Simulation summary

orthorhombic BaGe6N8 [Imm2, #44] was studied in r2SCAN meta-GGA, where its mean on site force constant (Ba) equals 56 N/m, its mean on site force constant (Ge) equals 443 N/m and its mean on site force constant (N) equals 327 N/m.

L-LiO8Ta3 was studied in r2SCAN meta-GGA, where its mean on site force constant (Li) equals 33 N/m, its mean on site force constant (Ta) equals 531 N/m and its mean on site force constant (O) equals 245 N/m.

Within r2SCAN meta-GGA, SrAlSiN3 [P21] is found to have a mean on site force constant (Sr) of 123 N/m, a mean on site force constant (Al) of 361 N/m, a mean on site force constant (Si) of 536 N/m and a mean on site force constant (N) of 329 N/m.

monoclinic Ho2O11Te4 [C2/c, #15] was studied in r2SCAN meta-GGA, where its mean on site force constant (Ho) equals 214 N/m, its mean on site force constant (Te) equals 465 N/m and its mean on site force constant (O) equals 206 N/m.